According to r2SCAN+rVV10, InSbTe3 (R3m) has a layer exfoliation energy of 19.8 meV/Å^2.

According to r2SCAN+rVV10, cubic K$_{6}$SnI$_{8}$ (potassium tin iodide) (Fm$\bar{3}$m) has a nearest-neighbour bond length d(Sn–I) of 3.21 Å and a nearest-neighbour bond length d(K–I) of 3.48 Å.

At the r2SCAN shifted to the HSE06 gap level, monoclinic LaHfF$_{7}$ (lanthanum hafnium fluoride) (P2$_{1}$) shows a n(0) of 1.46, an electronic dielectric constant of 2.12, an index of refraction n for 589 nm light of 1.46, a long-wavelength birefringence of 0.012, a birefringence (λ = 589 nm) of 0.012 and an Abbe number (ν$_{d}$) of 92.

At the r2SCAN+rVV10 level, ε-tricobalt nitride shows a net magnetic moment μ of 0.9 μB per atom.

According to r2SCAN meta-GGA, triclinic Rb$_{2}$UO$_{2}$Cl$_{4}$·2H$_{2}$O (P$\bar{1}$) has a hole polaron coupling constant (Froehlich alpha) of 9.46 and a mean energy of the longitudinal polar phonons of 27 meV.

According to r2SCAN meta-GGA, rhombohedral Sr$_{3}$YRhO$_{6}$ (strontium yttrium rhodium oxide) (R$\bar{3}$c) has a dν/dP of the highest-wavenumber mode of 4.7 cm-1/GPa, a mode Grüneisen parameter γ(ω$_{max}$) of 0.95, a min. Grüneisen γ (modes ≥ 50 cm-1) of 0.52 and a bulk modulus B of 117 GPa.

According to r2SCAN meta-GGA, monoclinic Ca$_{2}$AgSn$_{3}$ intermetallic (Cm) has a modulus of elasticity in shear of 14.0 GPa, an E of 38.3 GPa, a Poisson ratio (ν) of 0.37, a theoretical density of 5.69 g/cc, a B of 47.4 GPa and a universal elastic anisotropy index of 3.0.

At the r2SCAN meta-GGA level, FeRh4Zn2Ge (P4/mmm) shows a modulus of elasticity in shear of 95.1 GPa, an E of 248 GPa, a Poisson ratio (ν) of 0.31, a theoretical density of 10.5 g/cc, a B of 213 GPa and a universal elastic anisotropy index of 0.11.